{"formula": "HfPd6Au2", "sg": "C2/m", "xc": "r2SCAN", "density of states at the Fermi energy including spin-orbit interaction [per eV per atom]": 0.34}
{"formula": "C6H6N2S", "sg": "P21/c", "xc": "r²SCAN+rVV10", "electric field gradient V_zz at S [×10²¹ V/m²]": -18.1, "(V_xx − V_yy)/V_zz at the S site": 1, "S quadrupolar coupling magnitude [MHz]": 30.3, "highest ν_NQR(S) [MHz]": 17.5}
{"formula": "Ca2Pt2GaSn3", "sg": "Cm", "xc": "r2SCAN", "G-modulus [GPa]": 35.0, "Young's modulus [GPa]": 90.3, "Poisson ratio": 0.29, "ρ_calc [g/cm3]": 8.48, "incompressibility K [GPa]": 66.9, "A^U": 1.1}
{"formula": "Bi3NF6", "sg": "Pbcm", "xc": "r2SCAN", "enthalpy of formation [eV per atom]": -2.0}